1. Cd3MgBa2Ge4 (space group #21), biaxial ε∥ = +1%, (001) plane: vdW-DF-C09 calculated band gap 0.00 eV
2. SnRbSb (space group #160): PBEsol (remark: doubtful: the gap is so narrow that the bands may be inverted) directionally averaged hole effective mass (harmonic mean) 0.212 m₀
3. CdTi3 (space group #194): r2SCAN (remark: doubtful) 300 K lattice-scattering resistivity in the basal plane 127.2 uOhm cm, c-axis resistivity due to electron-phonon scattering at 300 K 111.2 uOhm cm, λep 0.779, electronic MFP λe (T = 300 K) 1.161 nm
4. FeNiTeO6 (space group #102): r2SCAN+U spacing between the uppermost valence band and the next one of like spin 0.00 eV
5. 2D heterostructure tin disulfide/hafnium nitride chloride: r2SCAN+rVV10 with HSE06 band edges band offset CBM(SnS2) − CBM(HfNCl) -0.830 eV
6. Ruddlesden-Popper SnSr2O4 (space group #139), interstitial Sn (Sn(i)), under the most favorable growth conditions for the defect: r2SCAN with HSE06 band edges (remark: further charges may be stable) defect formation enthalpy with the Fermi energy at midgap 3.33 eV
7. RbSb2Se4 (space group #2): r2SCAN+rVV10 me* at 18° from a 0.25 m₀, electron effective mass at 8° from the normal to the ac plane 1.9 m₀, electron m* at 12° relative to the c axis 2.5 m₀
8. CuSn2Sb (space group R3m): PBEsol frequency of the lowest Γ-point optical mode (negative values denote imaginary frequencies) 81.03 cm⁻¹
9. Ni2PtSc4Ge (space group #166): PBEsol+DMFT largest lasting magnetic moment of any d shell in the paramagnetic regime 0.100 μB, highest instantaneous on-site magnetic moment of the d electrons 1.005 μB, mass enhancement m*/m 1.141
10. Cs2Ni3RhF12 (space group R-3m): r2SCAN TC 69 K, molecular-field ordering temperature 96 K, ΘCW 96 K, energy width of the spin-wave spectrum 49 meV
11. Mg2Si (space group Fm-3m), (311) surface, 22.9 Å film: LDA VBM depth below vacuum 3.90 eV
12. zincblende MgSe: r2SCAN+rVV10 cell volume per atom 26.0 A^3/atom